DFT results

| Compound | Symmetry | expt. | Method | Result |
|---|---|---|---|---|
| MnTiO3 | Cmcm | MnTiO3 (pyrophanite, R-3): density 4.58 g/cm³ (calculated from cell dimensions, X-ray cell) | r²SCAN+U | energy above hull 86 meV/atom; density 3.27 g/cm³ |
| Ca2VO4Br | Pbcm | - | DFT (r2SCAN) | energy above hull 0.0 meV/atom; cohesive energy 5.69 eV/atom; density 3.63 g/cm³ |
| C13H13BrN2O5 | P21 | - | r²SCAN+rVV10 | energy above hull 341 meV/atom; cohesive energy 4.82 eV/atom; density 1.78 g/cm³ |
| Mn3VBr8 | R-3m | - | r²SCAN+U+rVV10 | energy above hull 0.0 meV/atom; density 4.45 g/cm³ |
| SrSn2Te3 | Pmc21 | - | r²SCAN+rVV10 | energy above hull 83 meV/atom; cohesive energy 3.52 eV/atom; density 5.84 g/cm³; formation energy with spin-orbit coupling -0.775 eV/atom |
| Ca5Co2N6 | C2/c | - | DFT (r2SCAN) | energy above hull 83 meV/atom; cohesive energy 4.44 eV/atom; density 3.58 g/cm³ |
| CaCm2H8 | Immm | - | DFT (r2SCAN) | energy above hull 7 meV/atom; cohesive energy 3.19 eV/atom; density 7.99 g/cm³; net moment 0.00 μB per formula unit; formation energy with spin-orbit coupling -0.615 eV/atom |
| Cs3Hf2P5S18 | Cc | - | r²SCAN+rVV10 | energy above hull 0.0 meV/atom; cohesive energy 4.11 eV/atom; density 3.16 g/cm³; formation energy with spin-orbit coupling -0.940 eV/atom |